r²SCAN+rVV10 predicts that DyCl3 (space group Cmcm) has a Dy RMS displacement per axis at 0 K of 0.037 angstrom and a Cl RMS displacement per axis at 0 K of 0.054 angstrom.
GGA-PBEsol gives a (001)-oriented surface of orthorhombic perovskite YbVO₃ (10.3 Å thin film) (remark: doubtful) an electron work function of 3.24 eV.
r²SCAN with HSE06 band edges gives Zn on Sr's site in SrZnF4 (space group I41/a) (in the growth that favours it most) (remark: further charges may be stable) a defect formation energy at mid-gap of 1.13 eV.
r²SCAN gives Ni2 Pd11 Sr5 (space group P6̄m2) (remark: the magnetic order is undecided) a magnetic moment per atom of 0.12 μB/atom.
r²SCAN predicts that Sr1 Zn5 (space group Pnma) has a modulus of rigidity (G) of 35.0 GPa, a Young's modulus of elasticity of 88.5 GPa, a Poisson's ratio ν of 0.27, a ρ of 6.13 g/cm³, a bulk modulus (K) of 62.8 GPa and a universal elastic anisotropy index of 0.10.
HSE predicts that Cu2 Ir1 Pt1 (space group P4mm) (using the IrNiCu₂ cell parameters) has a density of electronic states g(E) within roughly 0.2 eV on either side of the Fermi level of 0.538 states/eV per atom and a ⟨v_F⟩ of 5.392 10⁵ m/s.
r²SCAN+rVV10 gives Cd1 I4 Pb1 (space group C2/m) a number of 6s electrons per lead atom in filled states of 2.0, an occupied Pb 6s band center relative to the valence band maximum of -6.93 eV, a number of 6p electrons per lead atom in filled states of 1.6, a number of 4d electrons per cadmium atom in filled states of 10, an occupied Cd 4d band center relative to the valence band maximum of -8.11 eV and a number of 5p electrons per iodine atom in filled states of 5.4.
DFT-LDA predicts that Co1 Ni1 Pt1 Si3 (space group R3m) has a density of electronic states g(E) within roughly 0.2 eV on either side of the Fermi level of 0.514 states/eV per atom.
r²SCAN predicts that Ga2 Ir3 S2 (space group R3̄m) has a DOS at E_F with SOC of 0.55 per eV per atom.
r²SCAN predicts that V_Fe (q = 0) in Fe1 Sc6 Te2 (space group P6̄2m) (iron chemical potential at its upper limit) has an energy of formation of 0.78 eV.
r²SCAN gives a (100)-oriented surface of tetragonal SrCuO₂ (terminated by a half layer of CuO over SrO) a specific surface energy of 1.05 J/m2.
DFT-LDA predicts that ordered Sr₂.₅Ca₀.₅Cd₂ (space group P4/mmm) ((001) biaxial strain, ε_∥ = +2%, ε_⊥ = 0) has a density of electronic states g(E) within roughly 0.2 eV on either side of the Fermi level of 0.788 states/eV per atom.
r²SCAN+rVV10 predicts that a cubic SiGe(110)/tetragonal CuGaSe₂(110) junction has a W_sep of 1.83 J/m2 and a min. cross-interface atomic distance of 2.31 angstrom.
PET-OMat-S (machine-learned potential) gives Pd1 Ru1 Y2 Zn1 (space group Imm2) (using the Y₂RuNiZn cell parameters) (remark: without LO-TO splitting) a highest optical phonon frequency at Γ of 251 cm⁻¹.
r²SCAN+rVV10 predicts that Al2Se3 (space group Imm2) (remark: without LO-TO splitting) has a highest optical phonon frequency at Γ of 420 cm⁻¹.
r²SCAN+rVV10 predicts that Bi1 Se3 Sn1 (space group P2₁/m) has a number of 4p electrons per selenium atom in filled states of 4.5 and a selenium 4p band centre (filled states only, Fermi level at zero) of -3.04 eV.
rVV10 gives H1 I1 Te1 Zr1 (space group R3m) a lowest zone-center optical phonon frequency (negative if imaginary) of 86.83 cm⁻¹.
r²SCAN predicts that Na2Er2O(BO3)2 (space group P21/c) has a B a-axis RMS displacement at 298 K of 0.072 angstrom, a root-mean-square displacement of boron atoms along b at 298 K of 0.075 angstrom, an rms thermal displacement of B atoms parallel to c at 298 K of 0.075 angstrom, an O a-axis RMS displacement at 298 K of 0.081 angstrom, a root-mean-square displacement of oxygen atoms along b at 298 K of 0.093 angstrom and an rms thermal displacement of O atoms parallel to c at 298 K of 0.088 angstrom.
r²SCAN+rVV10 predicts that Fm-3m Cu(100) on R-3c PrAlO3(01-12) has a smallest cross-interface atomic separation of 2.08 angstrom.
r²SCAN + spin-orbit coupling gives electrons in the conduction band of B1 Br2 K1 O3 Zn2 (space group R32) a maximum S²σ/τ at 300 K of 2.8 ×10¹⁰ W/(m K² s), a maximum S²σ/τ at 600 K of 7.6 ×10¹⁰ W/(m K² s) and a maximum S²σ/τ at 900 K of 13 ×10¹⁰ W/(m K² s).
r²SCAN+rVV10 predicts that monolayer MoSi2N4 on Nb2CS2 has an ideal work of separation (unrelaxed) of 0.330 J/m2, a vertical separation d_z at the interface of 3.26 angstrom, a contact work function of 5.772 eV and a vacuum-level shift ΔE_vac upon sheet adsorption of -0.365 eV.
r²SCAN gives LaNa3Te3 (space group R-3) a median energy of optical transitions of 4.924 eV.
r²SCAN shifted to the HSE06 gap predicts that Cr1 Ge2 S14 Y6 (space group P1) has a long-wavelength index of refraction of 2.53, a high-frequency dielectric constant of 6.40, a n(589 nm) of 2.74, an optical birefringence (λ → ∞) of 0.051, a birefringence at 589 nm of 0.163 and a direct optical absorption onset E_onset at 1 μm⁻¹ of 1.82 eV.
HSE predicts that Cuᵢ (q = 0) in ordered MgS₀.₅Te₀.₅ (space group R3m) (64-atom simulation cell, with respect to the elemental phases) (remark: doubtful: it includes the strain energy of another functional's geometry) has an energy of formation of 1.99 eV.
r²SCAN+rVV10 predicts that the Au(111)–RuO₂(100) (rutile structure) interface has a W_sep of 0.95 J/m2, a work of adhesion (limited to the metal's work of cohesion) of 0.95 J/m2, a Young's contact angle of 103 deg and a film–substrate separation of 2.00 angstrom.
r²SCAN+rVV10 gives a C49 ZrSi₂(010)/cubic MgRh₂O₄(100) junction a smallest cross-interface atomic separation of 1.75 angstrom.
r²SCAN with HSE06 band edges predicts that Si vacancy in MnAlSi (space group I4mm) (remark: further charges may be stable) has an unpaired electron number in the q = -3 state of 1 and an unpaired electron number in the q = -4 state of 0.00.
r²SCAN+rVV10 gives As1 Ca4 Cl1 Te2 (space group P2/m) an energy above the convex hull of 47 meV per atom, an energy of cohesion of 4.19 eV/atom, a ρ of 3.78 g/cm³ and a formation energy per atom including spin-orbit coupling of -1.904 eV/atom.
r²SCAN+rVV10 predicts that Ba2SI2 (space group R-3m) has a formation energy per atom of -2.14 eV/atom.
r²SCAN + spin-orbit coupling gives Cs2PdC2 (space group P-3m1) a ratio of electrical conductivity to relaxation time at 900 K without doping of 0.00036 ×10¹⁸ per Ω m s.
r²SCAN gives Au1 O6 Sm3 (space group P1̄) a B/G ratio of 2.38, a longitudinal wave velocity of 5.09 km/s, a S-wave velocity V_S of 2.64 km/s, an average sound velocity of 2.96 km/s, a T_D of 362 K and a minimum lattice thermal conductivity of 0.97 W m⁻¹ K⁻¹.
r²SCAN+U shifted to the HSE06 gap gives NiAsO4·H2O (space group C2/c) a theoretical absorption edge offset above E_g of 0.24 eV, a direct optical absorption onset E_onset at 10 μm⁻¹ of 3.14 eV, a direct optical absorption coefficient α at λ = 589 nm of 0.00 per μm and a η_max of an ideal 0.5 μm thick solar cell (direct transitions only) of 8.0 %.